First-principles data

[r2SCAN meta-GGA] orthorhombic NbRh [Pmma], (0 0 1)-oriented surface, Rh termination above Nb: outward relaxation of surface Rh atoms relative to the slab center = -0.08 angstrom
[r2SCAN+rVV10] monoclinic Se9V2 [C2/c], (0 1 0)-oriented surface, 3 Se termination above 2 Se: outward relaxation of surface Se atoms relative to the slab center = 0.02 angstrom
[r2SCAN meta-GGA] orthorhombic AgCrS4Sn [Imma], (1 1 0)-oriented surface, a half-occupied layer of Ag termination above S: outward relaxation of surface Ag atoms relative to the slab center = -0.93 angstrom
[r2SCAN meta-GGA] monoclinic Ba2InSn [P2_1/m], (0 0 1)-oriented surface, Ba termination above In: outward relaxation of surface Ba atoms relative to the slab center = -0.25 angstrom